Calculated properties

IrGaS<sub>3</sub> [Cmc2<sub>1</sub>]; r²SCAN+rVV10; volumetric mass density: 6.38 g/cm^3; E<sub>compound</sub> − E<sub>competing</sub> phases: 13 meV atom⁻¹; cohesive energy per atom: 4.63 eV/atom
CoRb<sub>2</sub>Cl<sub>4</sub>F<sub>2</sub> [I4/mmm]; r²SCAN+rVV10; volumetric mass density: 3.25 g/cm^3; E<sub>compound</sub> − E<sub>competing</sub> phases: 50 meV atom⁻¹; cohesive energy per atom: 3.36 eV/atom
SmTl9 [C2/m]; r²SCAN; volumetric mass density: 11.27 g/cm^3; electronic DOS g(E<sub>F</sub>): 0.577 per eV per atom
InAuTb [P6<sub>3</sub>/mmc], without spin polarization; r²SCAN; volumetric mass density: 11.35 g/cm^3; electronic DOS g(E<sub>F</sub>): 0.504 per eV per atom